Calculated properties

Crystal & Symmetry & Case & Functional & Remark & Result \\
\hline
V5Mo2 & C2/m & - & r²SCAN & - & G 50.8 GPa; Young modulus 141 GPa; Poisson ratio (ν) 0.39; calculated density 7.63 g/cm3; modulus of hydrostatic compression 214 GPa; A^U 1.3 \\
Eu3InO & Pm-3m & - & r²SCAN+rVV10 & - & net magnetization 2.00 T; DOS spin polarization at EF 37 % \\
ordered RbBr0.5Cl0.5 & R-3m & - & r²SCAN+rVV10 & - & hole effective mass in the ab plane 4.0 m_e; effective hole mass along the crystallographic c axis 17 m_e \\
junction between SrZrxSn1−xO3 (x = 0.75) and LaLuO3, pseudomorphic on LaLuO3(001) & - & - & a dielectric-dependent hybrid + spin-orbit coupling & this method failed a lab check: barrier for electrons & conduction-band edge of LaLuO3 above that of SrZr0.75Sn0.25O3 1.38 eV \\
Y2GaSbO7 & Imma & - & r²SCAN & - & vibrational free energy at 50 K 67 meV/atom; vibrational free energy at 100 K 66 meV/atom; vibrational free energy at 200 K 57 meV/atom; vibrational free energy at 298 K 42 meV/atom; vibrational free energy at 600 K -43 meV/atom; vibrational free energy at 1000 K -210 meV/atom \\
InSbSe4 & P2/m & - & r²SCAN + spin-orbit coupling & The undoped crystal's own electrons and holes change the coefficient by 10 μV/K or more up to 10²⁰ per cm³ at 300 K, up to 10²¹ at 600 K and up to 10²¹ at 900 K, and the second set's often at heavier doping and lower temperature too. Those values, of which some even have their sign reversed, hang on the overlap, and on giving electrons and holes the same relaxation time. r2SCAN can close a real gap. HSE06 gives these bands a gap of 0.11 eV & undoped electrical conductivity over relaxation time along the best-conducting direction at 300 K 19 ×10¹⁸ per Ω m s; undoped electrical conductivity over relaxation time along the best-conducting direction at 600 K 21 ×10¹⁸ per Ω m s; undoped electrical conductivity over relaxation time along the best-conducting direction at 900 K 24 ×10¹⁸ per Ω m s; relaxation-time-normalized conductivity at 300 K (undoped, second-highest principal value) 13 ×10¹⁸ per Ω m s; relaxation-time-normalized conductivity at 600 K (undoped, second-highest principal value) 17 ×10¹⁸ per Ω m s; relaxation-time-normalized conductivity at 900 K (undoped, second-highest principal value) 23 ×10¹⁸ per Ω m s \\
NaGeCl3 & R3c & - & r²SCAN & without LO-TO splitting & highest-frequency Γ mode without LO–TO splitting 310 cm^-1 \\
C12H11IO & P-1 & - & r²SCAN+rVV10 shifted to the HSE06 gap & - & direct absorption onset at α = 1 μm⁻¹ 4.71 eV; calculated onset–gap separation (E_onset − E_gap) 0.16 eV; direct absorption onset at α = 10 μm⁻¹ 4.98 eV; direct contribution to the absorption coefficient at 589 nm 0.00 per μm; theoretical maximum power conversion efficiency of a 0.5 μm thick solar cell from direct absorption 0.0 % \\
Na3Sr2PaO6 & C2/m & - & HSE06 & - & calculated minimum vertical gap between the valence and conduction bands 5.39 eV; calculated E_gap with SO coupling 5.07 eV; calculated smallest direct gap including spin–orbit coupling (SOC) 5.14 eV \\
Sr3La4O9 & Cc & - & HSE06 & - & magnetization M 0.0 μB/atom \\
Ba5Si & P4/mmm & - & HSE06 & - & calculated band-gap energy 0.0 eV \\
(11-20) ordered Mg0.4Cd0.6Se0.6Te0.4 surface & R3m & 6.6 Å thin film & PBEsol & - & surface electron affinity 3.8 eV \\
Zr4HfVN6 & C2/m & - & PBEsol & - & formation energy per atom -1.5 eV atom⁻¹ \\
C14H18Ag2I4N2 & P-1 & Ag 3d core level, reference: silver, in space group 225 & r²SCAN & - & binding energy with respect to the top of the valence band 367.22 eV; core-level shift -1.08 eV; initial-state term of the binding energy shift ΔEB -2.51 eV; screening contribution to ΔEB 1.44 eV \\
Li2LaNpO2Te2 & P4mm & - & r²SCAN & - & splitting between the top valence band and the next same-spin band 0.03 eV \\
KZnSb & P63/mmc & at 300 K & r²SCAN+rVV10 & - & frequency below which phonons contribute 50% of κL 51 cm^-1; frequency below which phonons contribute 90% of κL 107 cm^-1 \\